{"compound": "MgSnO2", "space_group": "P4mm", "method": "LDA", "unit cell volume (4 atoms) [Å³]": 66.05, "volume per atom [Å³]": 16.51}
{"compound": "ZnTe", "space_group": "C222", "method": "SevenNet-l3i5 (machine-learned potential)", "volume of the conventional unit cell [Å³]": 319.8, "number of formula units Z": 6, "volume per atom [Å³]": 26.65}
{"compound": "RbZnBrCl₂", "space_group": "Pnma", "method": "r²SCAN+rVV10", "cell volume V (20 atoms) [Å³]": 581.6}
{"compound": "ordered Mg₀.₂₅Zn₀.₇₅O", "space_group": "Pmn2₁", "method": "HSE06", "conventional cell volume (16 atoms) [Å³]": 190.6, "volume per atom [Å³]": 11.91}
{"compound": "anorthite (CAS2)", "space_group": "P-1", "method": "r²SCAN+rVV10", "volume of the unit cell [Å³]": 660.4, "number of atoms in the cell": 52, "volume per atom [Å³]": 12.70}
{"compound": "W3Pt2Al4", "space_group": "C222", "method": "PBEsol", "cell volume (Z = 2) [Å³]": 271.2}
{"compound": "Cs2CaCd2Se4", "space_group": "C2/m", "method": "PET-OMAD-S (machine-learned potential)", "cell volume (18 atoms) [Å³]": 555.5, "volume per atom [Å³]": 30.86}
{"compound": "SrPdAs", "space_group": "P-6m2", "method": "LDA", "unit cell volume [Å³]": 66.91, "number of atoms in the cell": 3}
{"compound": "spinel tin nitride", "method": "rSCAN", "volume of the unit cell (Z = 8) [Å³]": 735.8, "volume per atom [Å³]": 13.14}
{"compound": "Ta₅W", "space_group": "C2/m", "method": "r2SCAN", "unit-cell volume (Z = 2) [Å³]": 211.8}
{"compound": "PbGe₂SiO₈", "space_group": "Cmmm", "method": "PBEsol", "volume of the unit cell (Z = 2) [Å³]": 241.6}
{"compound": "Zr₃TiBi₂As₂", "space_group": "P3m1", "method": "r²SCAN+SOC", "conventional cell volume [Å³]": 178.3, "number of formula units Z": 1}
{"compound": "Sr2SnO4", "space_group": "Cmce", "method": "HSE06", "unit-cell volume (Z = 4) [Å³]": 414.6, "volume per atom [Å³]": 14.81}
{"compound": "Hf₂NbN₃", "space_group": "P-3m1", "method": "PBEsol", "volume of the conventional unit cell (Z = 1) [Å³]": 66.28}
{"compound": "CuHg₂GaSe₄", "space_group": "Fmm2", "method": "r2SCAN", "conventional cell volume (Z = 4) [Å³]": 817.0}
{"compound": "HfRu₂N₃", "space_group": "P-3m1", "method": "MACE-MPA-0 (machine-learned potential)", "remark": "doubtful: it relaxed to a cell whose proportions differ from the given one's by over 8%", "unit cell volume (Z = 1) [Å³]": 63.46}